* VCu2Au (P6_3/mmc): r2SCAN mass density 10.61 g/cm^3, energy above the lowest-energy combination of other phases 190 meV/atom, atomisation energy per atom 3.86 eV per atom, electronic density of states at the Fermi level N(EF) 0.43 per eV per atom
* NaFe4Sb12 (P1): r2SCAN mass density 6.81 g/cm^3, energy above the lowest-energy combination of other phases 203 meV/atom, atomisation energy per atom 2.81 eV per atom, electronic density of states at the Fermi level N(EF) 0.43 per eV per atom